Within DFT (r2SCAN), Al$_2$O$_3$ (aluminium oxide) (R3m, rhombohedral) (biaxial ε$_∥$ = +1.2%, (10$\bar{1}$0) plane) is found to have a strain-induced change in total energy of 2.783 meV atom⁻¹ and an average in-plane stress (tensile positive) of 4.418 GPa.
MnCo2Ge (Fm-3m) (at 5 GPa) was studied in PET-OMat-S (machine-learned potential) (remark: without LO-TO splitting), where its maximum zone-center phonon frequency (no LO-TO splitting) equals 277 cm^-1.
V$_5$MnSi$_2$ (P$\bar{4}$m2, tetragonal) (+1.5% axial strain along [001] at fixed cross-section) was studied in PET-MAD-S 1.6 (machine-learned potential), where its strain-induced change in total energy equals 2.778 meV atom⁻¹ and its uniaxial stress σ (positive in tension) equals 4.966 GPa.
TaNbCo3Cu (R3m) was studied in SG4, where its lowest optical phonon frequency at Γ (imaginary shown as negative) equals -81.24 cm^-1.
Within r²SCAN+SOC, ordered WTiS$_{3.5}$Se$_{0.5}$ (P3m1, trigonal) (biaxial ε$_∥$ = -1.5%, (0001) plane) is found to have a density of electronic states g(E) within roughly 0.4 eV on either side of the Fermi level of 0.240 states/eV per atom.
Rb2Ta3MoO12 (R-3m) was studied in DFT (r2SCAN), where its first-neighbor distance r(Mo–O) equals 1.90 Å, its first-neighbor distance r(Ta–O) equals 1.97 Å and its first-neighbor distance r(Rb–O) equals 3.22 Å.
SrTiPd$_6$ (P4/mmm, tetragonal) was studied in DFT (r2SCAN), where its ρ × λ (worst axis) equals 22.9 ×10⁻¹⁶ Ω m².
Within r²SCAN+U, Mg$_2$FeAsO$_6$ (R3, rhombohedral) (for T = 300 K) is found to have a cubic anharmonic force as a percentage of the harmonic force at classical thermal displacements of 13, a four-phonon percentage of the total scattering rate of heat-carrying phonons of 3 and a coherences' conductivity κ$_C$ as a percentage of total lattice thermal conductivity of 3.
amorphous Ta88Zr12 oxide was studied in r²SCAN+rVV10 (remark: a learned potential made the glass; this method failed its lab check; its conductivities tend to be low), where its AF thermal conductivity at room temperature equals 0.696 W/(m·K) and its thermal diffusivity α at room temperature equals 0.312 mm²/s.
Within hybrid DFT (HSE06), interstitial hydrogen (H$_{\mathrm{i}}$) in alpha-pentalithium aluminate is found to have a (−/+) defect level above the top of the valence band of 4.20 eV and a (−/+) defect level below the bottom of the conduction band of 2.43 eV.
A neutral zinc monovacancy (V$_{\mathrm{Zn}}$) in Sr$_3$ZnCoO$_6$ (C2/c, monoclinic) (in the zinc-rich limit) was studied in r²SCAN+U, where its change in total magnetic moment equals 0.0 μB.
Within DFT (r2SCAN), ScCu$_6$Au$_6$ (Immm, orthorhombic) is found to have an absorption cross section per unit volume of a small sphere in water from 400 to 700 nm of 19 μm²/μm³ and an absorption cross section per unit volume of a small sphere in water from 700 to 1350 nm of 3.4 μm²/μm³.
Within DD-PBE0, SrCaF4 (P4/mmm) (1 + 1 superlattice) is found to have a calculated E$_g$ of 12.19 eV.
Mo5C3 (I4/mcm) (at 4 GPa) was studied in DFT (PBEsol), where its density of electronic states g(E) within roughly 0.4 eV on either side of the Fermi level equals 0.552 states/eV per atom.
Within DFT (PBE), YNiAl (P$\bar{6}$2m, hexagonal) is found to have an E$_f$ of -0.61 eV per atom.
Within DFT (PBEsol), ZrNbRuC (P6$_3$mc, hexagonal) (remark: without LO-TO splitting) is found to have a maximum zone-center phonon frequency (no LO-TO splitting) of 596 cm^-1.
Within r²SCAN+rVV10, Cu$_2$VTe$_3$ (P2$_1$/m, monoclinic) is found to have a distance between nearest copper atoms of 2.54 Å, a first-neighbor distance r(Cu–Te) of 2.56 Å and a first-neighbor distance r(V–Te) of 2.62 Å.
Within r²SCAN+rVV10, FeSn$_2$(110) (I4/mcm) on top of Fe$_4$N(111) (Pm$\bar{3}$m) is found to have a work of interfacial separation of 2.74 J/m2, a shortest nearest-neighbour distance across the interface of 2.55 Å and a work function of FeSn$_2$ minus that of Fe$_4$N of -0.356 eV.
Within r²SCAN+SOC, neutral niobium on the tungsten site (Nb$_{\mathrm{W}}$) (next to 1 Mo, 4 Nb, 3 Ta and 6 W) in ordered Ta$_{0.25}$Nb$_{0.75}$W$_{0.75}$Mo$_{0.25}$ (R3m, rhombohedral) (cell size N$_{atoms}$ = 32) is found to have a density of electronic states g(E) within roughly 0.4 eV on either side of the Fermi level of 0.767 states/eV per atom.
Within r²SCAN+rVV10, InAlS$_3$ (P2$_1$/m, monoclinic) is found to have an E$_f$ of -0.92 eV per atom.
AgAl(SO$_4$)$_2$ (C2/m, monoclinic) was studied in DFT (r2SCAN), where its S-site V$_{zz}$ equals -3.23 ×10²¹ V/m², its electric field gradient asymmetry η at the sulfur nucleus equals 0.31, its magnitude of e²qQ/h at the S site equals 5.41 MHz and its highest S NQR frequency equals 2.75 MHz.
ordered CsSn$_{0.5}$Ge$_{0.5}$Br$_3$ (Fm$\bar{3}$m, cubic) was studied in r²SCAN+rVV10, where its E$_{hull}$ equals 20 meV atom⁻¹, its energy of cohesion equals 3.09 eV per atom, its crystal density equals 4.36 g/cm^3 and its ΔH$_f$ (incl. SOC) equals -1.288 eV per atom.
In$_{0.0625}$Al$_{0.25}$Ga$_{0.6875}$N/GaN, (0001) orientation, at the in-plane lattice constant of GaN was studied in HSE06 + SOC, where its CBO (GaN relative to In$_{0.0625}$Al$_{0.25}$Ga$_{0.6875}$N) equals -0.107 eV, its calculated energy gap of In$_{0.0625}$Al$_{0.25}$Ga$_{0.6875}$N equals 3.473 eV and its calculated energy gap of GaN equals 3.223 eV.
Within TASK, Cs$_2$HfSe$_3$ (Cmcm, orthorhombic) (remark: doubtful) is found to have an average electron effective mass of 0.68 mₑ.
Within DFT (r2SCAN), Zn$_5$Al$_3$ (Cmmm, orthorhombic) is found to have an absorption cross section per unit volume of a small sphere in water from 400 to 700 nm of 5.8 μm²/μm³ and an absorption cross section per unit volume of a small sphere in water from 700 to 1350 nm of 0.47 μm²/μm³.
Ti$_3$Cu$_4$Sn$_4$ (Immm, orthorhombic) was studied in DFT (r2SCAN), where its D(E$_F$) with spin-orbit interaction equals 0.38 per eV per atom.
Bi$_4$MgO$_8$ (P1, triclinic) was studied in hybrid DFT (HSE06), where its calculated smallest valence-to-conduction band separation at the same k-point equals 2.13 eV, its calculated E$_g$ (with SOC) equals 2.03 eV and its calculated E$_g$^dir (with SOC) equals 2.10 eV.
Within r²SCAN with HSE06 band edges, Dy on Cu's site in CuGa2AsSe2 (I-4m2) (remark: further charges may be stable; 4f levels left out) is found to have a (+/2+) defect level above the top of the valence band of 0.85 eV, a (+/2+) defect level below the bottom of the conduction band of 0.03 eV, a (0/+) defect level above the top of the valence band of 0.88 eV and a (0/+) defect level below the bottom of the conduction band of 0.01 eV.
AuInS$_2$ (I$\bar{4}$2m, tetragonal) was studied in r²SCAN+rVV10, where its average Bader volume of Au equals 26.7 Å^3, its average Bader volume of In equals 17.3 Å^3 and its average Bader volume of S equals 28.4 Å^3.
Within hybrid DFT (HSE06), CdNpTiO$_6$ (P$\bar{3}$1c, trigonal) is found to have a calculated E$_g$ of 3.46 eV.
Within r²SCAN+U, NiPu2O8 (C2/m) is found to have a first-neighbor distance r(Pu–O) of 1.84 Å and a first-neighbor distance r(Ni–O) of 1.97 Å.
Within DFT (r2SCAN), Sr$_2$Zn$_6$In (P$\bar{3}$m1, trigonal) is found to have a second-order elastic constant C$_{11}$ of 68.6 GPa, a second-order elastic constant C$_{12}$ of 42.0 GPa, a second-order elastic constant C$_{13}$ of 37.2 GPa, a second-order elastic constant C$_{33}$ of 85.0 GPa, a second-order elastic constant C$_{44}$ of 29.0 GPa and a second-order elastic constant C$_{14}$ of 14.9 GPa.